Simulation summary

## CaAu2Zn6 [#123]
DFT-r2SCAN results
C11: 119 GPa
C12: 47.3 GPa
C13: 81.4 GPa
C33: 114 GPa
C44: 40.3 GPa
C66: 21.6 GPa

## TlPaTiO5 [#15]
DFT-r2SCAN results
average electron effective mass: 30.00 m_0

## Li3HTeO4 [P21/m]
optB88-vdW results
calculated largest spacing between adjacent energy levels near the Fermi level: 3.694 eV
calculated energy separation between the highest filled and lowest empty states: 3.694 eV

## DyTiO3Cl [#12], n-type carriers
DFT-HSE06 results
remark: The electrons are so heavy that they may hop rather than move in bands, which the calculation assumes
thermoelectric power (TEP) at room temperature with doping of 1e+18 per cubic centimetre: -721 uV/K
thermoelectric power (TEP) at room temperature with doping of 1e+19 per cubic centimetre: -522 uV/K
thermoelectric power (TEP) at room temperature with doping of 1e+20 per cubic centimetre: -324 uV/K
thermoelectric power (TEP) at room temperature with doping of 1e+21 per cubic centimetre: -130 uV/K

## SrFe3O(PO4)3 [P21/m], at 600 K
r2SCAN+U results
median mean free path of heat-carrying phonons: 7.2 nm
median velocity of the phonons responsible for heat conduction: 2.6 km/s
median relaxation time τ of the heat carriers: 2.6 ps

## SnOF2 [Pca21]
DFT-HSE06 results
high-frequency dielectric constant: 2.83
index of refraction: 1.68
birefringence: 0.121
optical reflectivity at photon energies below E_g: 0.065
optical polarizability: 4.52 Å³ per formula unit

## Cs2TaI4Cl2 [#12]
r2SCAN+rVV10 results
distance between the nearest tantalum and chlorine atoms: 2.35 Å
distance between the nearest tantalum and iodine atoms: 2.83 Å
distance between the nearest cesium and chlorine atoms: 3.63 Å

## CoAl15Ge16O48 [#149]
DFT-r2SCAN results
shear modulus of elasticity: 77 GPa
Young modulus: 196 GPa